r2SCAN+rVV10 run on Be3TeSe2 (Cmc21) finished: unit cell volume (Z = 4) = 450.0 Å³, volume per atom = 18.75 Å³
r2SCAN+rVV10 run on Ce2Co2Si3Ge3 (C2) finished: unit cell volume = 333.8 Å³, number of atoms in the cell = 20
DFT-r2SCAN run on Sb2O2(CO3) (Pc) finished: unit cell volume = 218.6 Å³, number of atoms in the cell = 16
PET-OMAD-S (machine-learned potential) run on AuAg9InSn (P4mm) finished: unit cell volume (12 atoms) = 210.3 Å³
rVV10 run on Sn2STeSe2 (Cm) finished: unit cell volume (12 atoms) = 407.5 Å³
DFT-r2SCAN run on PrTiN2 (Pnma) finished: unit cell volume = 213.1 Å³, number of atoms in the cell = 16
GFN1-xTB (tight binding) run on Co4GeSi3 (R3) finished: unit cell volume (hexagonal axes, 24 atoms) = 278.1 Å³
DFT-PBE run on Mo3Al3SiGe2 (C2) finished: unit cell volume = 269.7 Å³, number of atoms in the cell = 18
PBE+U run on Li2ZnFeF7 (Ima2) finished: unit cell volume = 560.6 Å³, number of atoms in the cell = 44
DFT-r2SCAN run on Sc2S3 (R-3c) finished: unit cell volume (hexagonal axes, Z = 6) = 635.4 Å³
DFT-PBEsol run on NaTl-type LiGa finished: unit cell volume (16 atoms) = 232.8 Å³
DFT-r2SCAN run on Ga3AlO6 (P-1) finished: unit cell volume = 203.4 Å³, number of atoms in the cell = 20
DFT-r2SCAN run on HfZrSi2Se8 (I-4) finished: unit cell volume = 530.9 Å³, number of formula units Z = 2, volume per atom = 22.12 Å³
DFT-PBEsol run on CoAsTe (P213) finished: unit cell volume (12 atoms) = 207.4 Å³
DFT-HSE06 run on Mg3In3As3Se2S (Pmm2) finished: unit cell volume = 322.9 Å³, number of formula units Z = 1
r2SCAN+rVV10 run on K2CoI4 (P21/m) finished: unit cell volume (Z = 2) = 551.5 Å³